Task: estimate the r2SCAN+rVV10 result for rock-salt tin telluride.
Answer: unit cell volume (Z = 4) 253.6 Å³